* Ti5Ge in Cmmm: DFT (r2SCAN) shear modulus of elasticity 51.3 GPa, Young's modulus 134 GPa, transverse contraction ratio 0.31, ρ 5.21 g/cc, bulk modulus (K) 114 GPa, AU 2.6